DFT results

* SrPt4Ga2 (space group No. 136): DFT (r2SCAN) plasma frequency 4.75 eV, rms Fermi velocity 6.42 ×10⁵ m/s, resistivity times mean free path 14.7 ×10⁻¹⁶ Ω m², lowest plasma frequency 3.46 eV, highest plasma frequency 6.62 eV, resistivity times mean free path along best axis 7.84 ×10⁻¹⁶ Ω m²
* Y4PdGe3 (space group Pmm2): DFT (r2SCAN) plasma frequency 2.75 eV, rms Fermi velocity 3.11 ×10⁵ m/s, resistivity times mean free path 23.9 ×10⁻¹⁶ Ω m², lowest plasma frequency 1.62 eV, highest plasma frequency 3.67 eV, resistivity times mean free path along best axis 16.1 ×10⁻¹⁶ Ω m²
* YMg2Al6 (space group No. 191): DFT (r2SCAN) plasma frequency 5.99 eV, rms Fermi velocity 8.71 ×10⁵ m/s, resistivity times mean free path 12.8 ×10⁻¹⁶ Ω m², lowest plasma frequency 5.79 eV, highest plasma frequency 6.35 eV, resistivity times mean free path along best axis 10.9 ×10⁻¹⁶ Ω m²
* Y3AuZn3 (space group No. 44): DFT (r2SCAN) plasma frequency 3.56 eV, rms Fermi velocity 3.94 ×10⁵ m/s, resistivity times mean free path 16.5 ×10⁻¹⁶ Ω m², lowest plasma frequency 2.21 eV, highest plasma frequency 4.37 eV, resistivity times mean free path along best axis 11.2 ×10⁻¹⁶ Ω m²
* Sr2TiRh4As3 (space group P-4m2): DFT (r2SCAN) plasma frequency 2.43 eV, rms Fermi velocity 2.83 ×10⁵ m/s, resistivity times mean free path 26.5 ×10⁻¹⁶ Ω m², lowest plasma frequency 1.68 eV, highest plasma frequency 2.73 eV, resistivity times mean free path along best axis 22.1 ×10⁻¹⁶ Ω m²
* LaRuSn2 (space group Cmcm): DFT (r2SCAN) plasma frequency 3.17 eV, rms Fermi velocity 4.31 ×10⁵ m/s, resistivity times mean free path 22.5 ×10⁻¹⁶ Ω m², lowest plasma frequency 2.59 eV, highest plasma frequency 3.99 eV, resistivity times mean free path along best axis 14.6 ×10⁻¹⁶ Ω m²
* MgHfNb2N4 (space group No. 10): DFT (r2SCAN) plasma frequency 5.40 eV, rms Fermi velocity 5.89 ×10⁵ m/s, resistivity times mean free path 11.1 ×10⁻¹⁶ Ω m², lowest plasma frequency 3.57 eV, highest plasma frequency 6.52 eV, resistivity times mean free path along best axis 8.18 ×10⁻¹⁶ Ω m²
* Ca2La3Pd4 (space group No. 14): DFT (r2SCAN) plasma frequency 2.08 eV, rms Fermi velocity 2.61 ×10⁵ m/s, resistivity times mean free path 31.8 ×10⁻¹⁶ Ω m², lowest plasma frequency 2.03 eV, highest plasma frequency 2.17 eV, resistivity times mean free path along best axis 29.6 ×10⁻¹⁶ Ω m²
* V4Mn5Zn (space group No. 123): DFT (r2SCAN) plasma frequency 3.22 eV, rms Fermi velocity 3.41 ×10⁵ m/s, resistivity times mean free path 21.3 ×10⁻¹⁶ Ω m², lowest plasma frequency 0.16 eV, highest plasma frequency 3.94 eV, resistivity times mean free path along best axis 14.2 ×10⁻¹⁶ Ω m²
* SrPt2In (space group No. 51): DFT (r2SCAN) plasma frequency 4.77 eV, rms Fermi velocity 6.48 ×10⁵ m/s, resistivity times mean free path 14.9 ×10⁻¹⁶ Ω m², lowest plasma frequency 4.21 eV, highest plasma frequency 5.22 eV, resistivity times mean free path along best axis 12.3 ×10⁻¹⁶ Ω m²
* Ca2Pt3GaSi4 (space group No. 115): DFT (r2SCAN) plasma frequency 5.28 eV, rms Fermi velocity 7.40 ×10⁵ m/s, resistivity times mean free path 13.4 ×10⁻¹⁶ Ω m², lowest plasma frequency 3.84 eV, highest plasma frequency 5.86 eV, resistivity times mean free path along best axis 11.2 ×10⁻¹⁶ Ω m²
* Ta2V3Mo6 (space group No. 12): DFT (r2SCAN) plasma frequency 5.13 eV, rms Fermi velocity 5.09 ×10⁵ m/s, resistivity times mean free path 10.5 ×10⁻¹⁶ Ω m², lowest plasma frequency 4.45 eV, highest plasma frequency 6.17 eV, resistivity times mean free path along best axis 7.51 ×10⁻¹⁶ Ω m²
* Ta4V2Ge3C3 (space group No. 15): DFT (r2SCAN) plasma frequency 3.55 eV, rms Fermi velocity 4.19 ×10⁵ m/s, resistivity times mean free path 18.3 ×10⁻¹⁶ Ω m², lowest plasma frequency 3.41 eV, highest plasma frequency 3.69 eV, resistivity times mean free path along best axis 17.2 ×10⁻¹⁶ Ω m²
* CaRu2Ga3 (space group No. 63): DFT (r2SCAN) plasma frequency 3.71 eV, rms Fermi velocity 4.64 ×10⁵ m/s, resistivity times mean free path 17.6 ×10⁻¹⁶ Ω m², lowest plasma frequency 2.71 eV, highest plasma frequency 4.13 eV, resistivity times mean free path along best axis 13.7 ×10⁻¹⁶ Ω m²
* Mg2Rh4InGe (space group P4/mmm): DFT (r2SCAN) plasma frequency 4.39 eV, rms Fermi velocity 7.11 ×10⁵ m/s, resistivity times mean free path 21.9 ×10⁻¹⁶ Ω m², lowest plasma frequency 4.13 eV, highest plasma frequency 4.52 eV, resistivity times mean free path along best axis 20.7 ×10⁻¹⁶ Ω m²
* TlLa5Te4 (space group I4/m): r2SCAN+rVV10 plasma frequency 2.88 eV, rms Fermi velocity 4.91 ×10⁵ m/s, resistivity times mean free path 30.0 ×10⁻¹⁶ Ω m², lowest plasma frequency 2.70 eV, highest plasma frequency 3.22 eV, resistivity times mean free path along best axis 24.5 ×10⁻¹⁶ Ω m²
* AgAu5Sn6 (space group No. 12): DFT (r2SCAN) plasma frequency 7.39 eV, rms Fermi velocity 10.9 ×10⁵ m/s, resistivity times mean free path 10.3 ×10⁻¹⁶ Ω m², lowest plasma frequency 7.00 eV, highest plasma frequency 7.95 eV, resistivity times mean free path along best axis 9.03 ×10⁻¹⁶ Ω m²
* Ce2SBr2 (space group R-3m): r2SCAN+rVV10 plasma frequency 1.72 eV, rms Fermi velocity 2.56 ×10⁵ m/s, resistivity times mean free path 44.1 ×10⁻¹⁶ Ω m², lowest plasma frequency 0.10 eV, highest plasma frequency 2.11 eV, resistivity times mean free path along best axis 29.5 ×10⁻¹⁶ Ω m²
* ScTiZnGa (space group No. 216): DFT (r2SCAN) plasma frequency 2.18 eV, rms Fermi velocity 2.76 ×10⁵ m/s, resistivity times mean free path 30.9 ×10⁻¹⁶ Ω m²
* AgCo3Pd2Se8 (space group No. 160): DFT (r2SCAN) plasma frequency 2.56 eV, rms Fermi velocity 3.19 ×10⁵ m/s, resistivity times mean free path 25.2 ×10⁻¹⁶ Ω m², lowest plasma frequency 2.40 eV, highest plasma frequency 2.86 eV, resistivity times mean free path along best axis 22.6 ×10⁻¹⁶ Ω m²
* Zr4AuZn (space group No. 123): DFT (r2SCAN) plasma frequency 3.40 eV, rms Fermi velocity 3.38 ×10⁵ m/s, resistivity times mean free path 15.5 ×10⁻¹⁶ Ω m², lowest plasma frequency 2.88 eV, highest plasma frequency 3.64 eV, resistivity times mean free path along best axis 13.7 ×10⁻¹⁶ Ω m²
* Ta6Mo5Ga (space group No. 71): DFT (r2SCAN) plasma frequency 4.13 eV, rms Fermi velocity 4.38 ×10⁵ m/s, resistivity times mean free path 13.5 ×10⁻¹⁶ Ω m², lowest plasma frequency 3.86 eV, highest plasma frequency 4.29 eV, resistivity times mean free path along best axis 12.0 ×10⁻¹⁶ Ω m²
* AgMg2GeTe4 (space group No. 121): r2SCAN+rVV10 plasma frequency 1.67 eV, rms Fermi velocity 2.59 ×10⁵ m/s, resistivity times mean free path 48.1 ×10⁻¹⁶ Ω m², lowest plasma frequency 1.18 eV, highest plasma frequency 1.86 eV, resistivity times mean free path along best axis 40.0 ×10⁻¹⁶ Ω m²
* Hf4Cu2AsP (space group No. 6): DFT (r2SCAN) plasma frequency 3.94 eV, rms Fermi velocity 4.45 ×10⁵ m/s, resistivity times mean free path 14.5 ×10⁻¹⁶ Ω m², lowest plasma frequency 2.47 eV, highest plasma frequency 5.51 eV, resistivity times mean free path along best axis 7.31 ×10⁻¹⁶ Ω m²
* LaYCu2Ge2 (space group P-3m1): DFT (r2SCAN) plasma frequency 2.34 eV, rms Fermi velocity 3.99 ×10⁵ m/s, resistivity times mean free path 41.2 ×10⁻¹⁶ Ω m², lowest plasma frequency 1.59 eV, highest plasma frequency 2.63 eV, resistivity times mean free path along best axis 34.8 ×10⁻¹⁶ Ω m²
* Zr5AlSn3 (space group No. 193): DFT (r2SCAN) plasma frequency 2.65 eV, rms Fermi velocity 2.95 ×10⁵ m/s, resistivity times mean free path 23.2 ×10⁻¹⁶ Ω m², lowest plasma frequency 1.92 eV, highest plasma frequency 3.69 eV, resistivity times mean free path along best axis 13.4 ×10⁻¹⁶ Ω m²
* Y6CoS4 (space group Cmcm): DFT (r2SCAN) plasma frequency 2.33 eV, rms Fermi velocity 3.41 ×10⁵ m/s, resistivity times mean free path 33.5 ×10⁻¹⁶ Ω m², lowest plasma frequency 2.01 eV, highest plasma frequency 2.57 eV, resistivity times mean free path along best axis 27.8 ×10⁻¹⁶ Ω m²
* Nb5Te8 (space group No. 12): r2SCAN+rVV10 plasma frequency 1.61 eV, rms Fermi velocity 2.80 ×10⁵ m/s, resistivity times mean free path 57.3 ×10⁻¹⁶ Ω m², lowest plasma frequency 1.23 eV, highest plasma frequency 2.16 eV, resistivity times mean free path along best axis 32.9 ×10⁻¹⁶ Ω m²
* LuNiH4 (space group No. 63): DFT (r2SCAN) plasma frequency 4.09 eV, rms Fermi velocity 6.18 ×10⁵ m/s, resistivity times mean free path 18.6 ×10⁻¹⁶ Ω m², lowest plasma frequency 3.11 eV, highest plasma frequency 4.92 eV, resistivity times mean free path along best axis 14.0 ×10⁻¹⁶ Ω m²
* MnCuAu2 (space group No. 139): DFT (r2SCAN) plasma frequency 6.22 eV, rms Fermi velocity 8.61 ×10⁵ m/s, resistivity times mean free path 11.3 ×10⁻¹⁶ Ω m², lowest plasma frequency 6.11 eV, highest plasma frequency 6.27 eV, resistivity times mean free path along best axis 11.1 ×10⁻¹⁶ Ω m²
* Sc4Ru2PdIn (space group No. 166): DFT (r2SCAN) plasma frequency 3.76 eV, rms Fermi velocity 5.20 ×10⁵ m/s, resistivity times mean free path 19.7 ×10⁻¹⁶ Ω m², lowest plasma frequency 3.58 eV, highest plasma frequency 3.84 eV, resistivity times mean free path along best axis 18.9 ×10⁻¹⁶ Ω m²
* W2AlSi (space group No. 99): DFT (r2SCAN) plasma frequency 3.88 eV, rms Fermi velocity 5.62 ×10⁵ m/s, resistivity times mean free path 19.6 ×10⁻¹⁶ Ω m², lowest plasma frequency 2.06 eV, highest plasma frequency 4.52 eV, resistivity times mean free path along best axis 14.7 ×10⁻¹⁶ Ω m²